{"formula": "anatase-type SnO2", "sg": "I41/amd, no. 141", "xc": "PBEsol", "isotropic average of the lattice thermal conductivity tensor at 300 K [W/mK]": 19.11, "κ_lat ⊥ c at 300 K [W/mK]": 21.62, "experimental value": "SnO2 (P42/mnm): thermal conductivity = 0.302 W/(cm K) (ceramic, 310.5 K, 98 wt% SnO2, bulk density 6.56 g/cm3); SnO2 (rutile, P42/mnm): thermal conductivity = 55 W/(m K) (in the basal plane)"}
{"formula": "RbAmO3", "sg": "Pm-3m, no. 221", "xc": "r2SCAN", "energy above the convex hull [meV per atom]": 18, "cohesive energy [eV per atom]": 4.71, "density [g cm⁻³]": 8.02, "ΔHf (incl. SOC) [eV per atom]": -2.517}
{"formula": "francisite-type BiCu3O2(SeO3)2Br", "xc": "r2SCAN+U+rVV10", "net magnetic moment μ [Bohr magnetons per atom]": 0.20}
{"formula": "CsTl2AsO4", "sg": "Imm2, no. 44", "xc": "r2SCAN", "CBM effective mass [m₀]": 0.46}
{"formula": "YZr2Rh2", "sg": "I4/mmm", "xc": "r2SCAN", "C_abs/V of a small sphere in water (400–700 nm) [μm²/μm³]": 14, "C_abs/V of a small sphere in water (700–1350 nm) [μm²/μm³]": 5.9}
{"formula": "RbLiCdTe2", "sg": "I-4m2, no. 119", "xc": "PBEsol", "formation energy per atom [eV per atom]": -0.85}
{"formula": "NaLiBe2Bi2", "sg": "P-3m1, no. 164", "xc": "PET-OMAD-S (machine-learned potential)", "volume per atom [Å³ per atom]": 21.0}
{"formula": "Ti2Ni2SnSb", "sg": "I-42d", "xc": "r2SCAN", "Ti 3d electron count per atom (filled states)": 2.9, "centre of gravity of the occupied Ti 3d states with respect to the Fermi energy [eV]": -2.63, "Ni 3d electron count per atom (filled states)": 8.9, "centre of gravity of the occupied Ni 3d states with respect to the Fermi energy [eV]": -3.16, "Sn 5s electron count per atom (filled states)": 1.4, "centre of gravity of the occupied Sn 5s states with respect to the Fermi energy [eV]": -8.80}
{"formula": "Mn2TeSe3", "sg": "Pm, no. 6", "xc": "r2SCAN+rVV10", "magnitude of the Mn spin magnetic moment with spin-orbit coupling [μB]": 3.43, "magnitude of the Te spin magnetic moment with spin-orbit coupling [μB]": 0.24, "magnitude of the Se spin magnetic moment with spin-orbit coupling [μB]": 0.16, "net spin moment with SOC [μB per formula unit]": 6.19}
{"formula": "Er2NiAs2", "sg": "P63/mmc, no. 194", "case": "hole carriers", "xc": "r2SCAN + SOC", "remark": "The undoped crystal's own electrons and holes change the coefficient by 10 μV/K or more up to 10²¹ per cm³ at 300 K, up to 10²¹ at 600 K and up to 10²¹ at 900 K, and the second set's often at heavier doping and lower temperature too. Those values, of which some even have their sign reversed, hang on the overlap, and on giving electrons and holes the same relaxation time. r2SCAN can close a real gap. In the DFT code and without spin-orbit coupling, HSE06 gives these bands no gap", "Seebeck coefficient S at T = 300 K and doping concentration 1e+18 cm⁻³ [μV K⁻¹]": -10, "Seebeck coefficient S at T = 300 K and doping concentration 1e+19 cm⁻³ [μV K⁻¹]": -10, "Seebeck coefficient S at T = 300 K and doping concentration 1e+20 cm⁻³ [μV K⁻¹]": -8, "Seebeck coefficient S at T = 300 K and doping concentration 1e+21 cm⁻³ [μV K⁻¹]": 0}
{"formula": "rock-salt ScSb", "sg": "Fm-3m", "xc": "HSE06", "calculated fundamental gap including spin–orbit effects [eV]": 0.00}
{"formula": "O3-NaRhO2", "sg": "R-3m, no. 166", "case": "hydrogen at an interstitial site, in the growth that favours it most", "xc": "r2SCAN with HSE06 band edges", "defect formation energy of the +1 charge state for EF at the valence band edge [eV]": 0.53, "defect formation energy of the 0 charge state for EF at the valence band edge [eV]": 2.30, "defect formation energy of the -1 charge state for EF at the valence band edge [eV]": 4.71}
{"formula": "I4/mmm Pt2Si(100) on F-43m CdSe(100)", "xc": "r2SCAN+rVV10 with HSE06 band edges", "remark": "this method failed a lab check: a barrier's change between two metals on one substrate", "φBn [eV]": 0.391, "φBp [eV]": 0.999}
{"formula": "Tl3SbS4", "sg": "P-1, no. 2", "xc": "r2SCAN + SOC", "intrinsic thermopower at 900 K with a scattering rate proportional to the density of states [μV K⁻¹]": -738}
{"formula": "MgNiSi2O6", "sg": "C2/c, no. 15", "xc": "r2SCAN+U", "maximum local spin magnetic moment μ_spin within a sphere [μB]": 1.72}
{"formula": "NASICON-type AgHf2(PO4)3", "xc": "r2SCAN", "remark": "without LO-TO splitting", "highest optical phonon frequency at Γ [cm⁻¹]": 1219}
{"formula": "Ta5Mo4Rh", "sg": "P4/mmm, no. 123", "xc": "r2SCAN", "Ta 5d electron count per atom (filled states)": 3.8, "centre of gravity of the occupied Ta 5d states with respect to the Fermi energy [eV]": -2.41, "Mo 4d electron count per atom (filled states)": 5.3, "centre of gravity of the occupied Mo 4d states with respect to the Fermi energy [eV]": -2.15, "Rh 4d electron count per atom (filled states)": 8.2, "centre of gravity of the occupied Rh 4d states with respect to the Fermi energy [eV]": -3.51}
{"formula": "SrSmFeO4", "sg": "Aem2, no. 39", "xc": "r2SCAN+U", "density [g cm⁻³]": 6.43, "energy above the convex hull of competing phases [meV per atom]": 23}
{"formula": "C15H12N2O2S", "sg": "P21, no. 4", "xc": "r2SCAN+rVV10", "N 2p electron count per atom (filled states)": 3.4, "centroid of the occupied N 2p PDOS (E_VBM = 0) [eV]": -6.66, "S 3p electron count per atom (filled states)": 4.4, "centroid of the occupied S 3p PDOS (E_VBM = 0) [eV]": -1.53}
{"formula": "BaCa2Mg2Ga2", "sg": "R-3m, no. 166", "xc": "r2SCAN", "electric field gradient Vzz at Ba [×10²¹ V/m²]": -3.52, "barium electric field gradient (EFG) asymmetry parameter": 0.00, "Ba quadrupolar coupling constant CQ (absolute value) [MHz]": 20.1, "highest-frequency Ba NQR line [MHz]": 10.1, "electric field gradient Vzz at Ca [×10²¹ V/m²]": 0.22, "calcium electric field gradient (EFG) asymmetry parameter": 0.00}
{"formula": "Cu2ZnMn(AsO4)2", "sg": "Pmma, no. 51", "xc": "r2SCAN+U", "density [g cm⁻³]": 5.46, "energy above the convex hull of competing phases [meV per atom]": 35}
{"formula": "Pt2SSe3", "sg": "Cm", "case": "sheet, 2 layers", "xc": "r2SCAN+D3(BJ)", "energy of cleavage [J/m2]": 0.47}
{"formula": "CsSbSiS4", "sg": "P21/m, no. 11", "xc": "r2SCAN+rVV10", "CBM effective mass [m₀]": 0.59}
{"formula": "Sb3AsO6(010) surface", "sg": "P21, no. 4", "xc": "r2SCAN", "specific surface energy [J/m2]": 0.04}
{"formula": "MgGa2F6", "sg": "C2/c, no. 15", "xc": "r2SCAN shifted to the HSE06 gap", "E_onset (direct absorption, α = 1/μm) [eV]": 5.50, "calculated optical absorption onset relative to Eg [eV]": 0.04, "E_onset (direct absorption, α = 10/μm) [eV]": 5.98, "direct-transition absorption coefficient α(589 nm) [per μm]": 0.00, "ideal solar cell efficiency for a 0.5 μm thick absorber with direct absorption only [%]": 0.0}
{"formula": "Y6In5Sn", "sg": "Immm", "xc": "r2SCAN", "Y 4d electron count per atom (filled states)": 2.1, "centre of gravity of the occupied Y 4d states with respect to the Fermi energy [eV]": -2.15, "In 5s electron count per atom (filled states)": 1.2, "centre of gravity of the occupied In 5s states with respect to the Fermi energy [eV]": -5.96, "In 5p electron count per atom (filled states)": 2.2, "centre of gravity of the occupied In 5p states with respect to the Fermi energy [eV]": -2.36}
{"formula": "OsTlO3(11-20) surface", "sg": "R-3, no. 148", "case": "10.9 Å film", "xc": "PBEsol", "surface electron affinity χ [eV]": 4.18}
{"formula": "Ba4PdAs2(321) surface", "sg": "I-42d, no. 122", "xc": "r2SCAN+rVV10", "specific surface energy [J/m2]": 0.68}
{"formula": "CsUSeS", "sg": "R3m", "xc": "r2SCAN+rVV10", "degree of spin polarization of the current [%]": 100}
{"formula": "Y2OS2", "sg": "P21/c, no. 14", "case": "nitrogen substituting for sulfur, site 4e at 0.42 0.22 0.47, in the growth that favours it most", "xc": "r2SCAN with HSE06 band edges", "ΔHf (EF = E_VBM + Eg/2) [eV]": 1.87}
{"formula": "La5O4(SeO3)2Cl3", "sg": "C2/m", "xc": "r2SCAN", "average atomic basin volume of lanthanum from Bader analysis [Å^3]": 19.0, "average atomic basin volume of selenium from Bader analysis [Å^3]": 15.7, "average atomic basin volume of chlorine from Bader analysis [Å^3]": 33.4, "average atomic basin volume of oxygen from Bader analysis [Å^3]": 14.4}
{"formula": "Ta5Se2", "sg": "I4/mmm, no. 139", "xc": "Eliashberg theory (on r2SCAN's linear response, with PBEsol's spin-orbit correction)", "ξ_clean (r²SCAN, incl. spin-orbit coupling correction, if any) [nm]": 55, "product λ⟨ω²⟩ of EPC constant and mean square phonon frequency in r2SCAN, with any SOC correction [meV²]": 156, "ω_log (r2SCAN, with any SOC correction) [meV]": 11.8}